{"compound": "LaIrSn", "space_group": "P-62m", "method": "r²SCAN", "volume of the unit cell (Z = 3) [Å³]": 207.5}
{"compound": "W2RhAl3", "space_group": "R-3m", "method": "r²SCAN", "cell volume V (hexagonal axes) [Å³]": 258.2, "number of atoms in the cell": 18, "volume per atom [Å³]": 14.34}
{"compound": "Mg2Cd4Te5S", "space_group": "Cm", "method": "GGA-PBEsol", "remark": "doubtful: it relaxed to a cell whose proportions differ from the given one's by over 8%", "conventional cell volume [Å³]": 767.0, "number of atoms in the cell": 24, "volume per atom [Å³]": 31.96}
{"compound": "CoUO3", "space_group": "Pnma", "method": "r2SCAN+U", "volume of the conventional unit cell [Å³]": 238.4, "number of formula units Z": 4}
{"compound": "Pb2LaNbO6", "space_group": "C2/m", "method": "vdW-DF2", "unit-cell volume [Å³]": 331.8, "number of atoms in the cell": 20, "volume per atom [Å³]": 16.59}
{"compound": "TiMoCo4", "space_group": "P-6m2", "method": "SevenNet-l3i5 (machine-learned potential)", "volume of the conventional unit cell [Å³]": 146.6, "number of formula units Z": 2, "volume per atom [Å³]": 12.22}
{"compound": "Bi2Se3", "space_group": "Fd-3m", "method": "r2SCAN+rVV10", "volume of the conventional unit cell (80 atoms) [Å³]": 2967, "volume per atom [Å³]": 37.09}
{"compound": "Cu2CrNb2S6", "space_group": "P-3m1", "method": "r2SCAN+rVV10", "unit cell volume [Å³]": 188.6, "number of atoms in the cell": 11}
{"compound": "LiSiS2", "space_group": "P2/m", "method": "r²SCAN", "unit cell volume (8 atoms) [Å³]": 150.0, "volume per atom [Å³]": 18.75}
{"compound": "Zr3N4", "space_group": "Fd-3m", "method": "LDA", "conventional cell volume (Z = 8) [Å³]": 727.3, "volume per atom [Å³]": 12.99}
{"compound": "C12H10MgO5S", "space_group": "C2/c", "method": "r2SCAN+rVV10", "volume of the unit cell (116 atoms) [Å³]": 1268}
{"compound": "Ti2W2Co2CuPt", "space_group": "Fmmm", "method": "r2SCAN+rVV10", "unit cell volume [Å³]": 432.4, "number of formula units Z": 4}